Calculated properties

| Formula | Symmetry | Functional | Remark | Result |
|---|---|---|---|---|
| NiSnBi2O8 | C2/m | DFT (LDA) | - | unit cell volume 306.6 Å³; number of formula units Z 2 |
| Ni2CoPb | F-43m | DFT (r2SCAN) | doubtful | conventional cell volume (Z = 4) 221.1 Å³; volume per atom 13.82 Å³ |
| HfSe2 | Fm-3m | SCAN | - | unit cell volume 274.9 Å³; number of formula units Z 4 |
| NaNi2SbTe2 | P63/mmc | DFT (r2SCAN) | - | unit cell volume 260.6 Å³; number of atoms in the cell 12 |
| Nb2W | C2/m | hybrid DFT (HSE06) | - | conventional cell volume 102.3 Å³; number of atoms in the cell 6; volume per atom 17.06 Å³ |
| CaHf2N3 | P63/mmc | DFT (r2SCAN) | - | cell volume V (Z = 2) 149.6 Å³ |
| Mo2Ni3Ag3 | Pm | PET-OMat-S (machine-learned potential) | - | volume of the unit cell (Z = 1) 116.7 Å³; volume per atom 14.59 Å³ |
| rock-salt AgCl | Fm-3m | PET-OMat-S (machine-learned potential) | - | unit cell volume 175.9 Å³; number of formula units Z 4 |
| NaCl-type ThGe | - | DFT (r2SCAN) | - | unit-cell volume 226.2 Å³; number of formula units Z 4 |
| LaCo2B2 | I4/mmm | optB88-vdW | - | unit cell volume (Z = 2) 133.5 Å³ |
| LuIr2 | Fd-3m | optB88-vdW | - | unit cell volume 423.8 Å³; number of formula units Z 8 |
| KDA (KH2AsO4) | I-42d | hybrid DFT (HSE06) | - | unit-cell volume (Z = 4) 422.4 Å³ |
| CsCoSbCl6 | P312 | r2SCAN+U+rVV10 | - | unit cell volume (Z = 1) 293.8 Å³ |
| Ca2InOsO6 | P21/c | DFT (r2SCAN) | - | volume of the unit cell (Z = 2) 244.8 Å³ |
| CaAu2BeGa | P4/nmm | DFT (r2SCAN) | - | conventional cell volume (Z = 2) 187.5 Å³ |
| Ba3CdRu2O9 | P6_3/mmc | DFT (r2SCAN) | - | cell volume (30 atoms) 436.8 Å³; volume per atom 14.56 Å³ |
| ReMoO6 | P4mm | DFT (PBEsol) | - | conventional cell volume 108.0 Å³; number of formula units Z 1 |
| Ga4Al2P3As3 | P3m1 | PET-OMat-S+D3(BJ) (machine-learned potential) | - | cell volume 258.3 Å³; number of formula units Z 1; volume per atom 21.52 Å³ |
| Cs2Cu2HfSe4 | C222 | DFT (r2SCAN) | - | conventional cell volume (18 atoms) 517.7 Å³ |
| Au6InSn | P-6m2 | GAM | doubtful: it relaxed to a cell whose proportions differ from the given one's by over 8% | volume of the unit cell (8 atoms) 159.8 Å³ |
| MnPO4 | C2/c | r2SCAN+U | - | conventional cell volume 264.5 Å³; number of atoms in the cell 24 |
| Ta4VN5 | P-6m2 | DFT (LDA) | - | volume of the unit cell 101.0 Å³; number of atoms in the cell 10 |
| Ca2ScHfO6 | P2_1/c | DFT (r2SCAN) | - | volume of the unit cell (20 atoms) 253.4 Å³ |
| NaAg2AsO4 | I-42m | DFT (r2SCAN) | - | volume of the conventional unit cell 240.6 Å³; number of formula units Z 2 |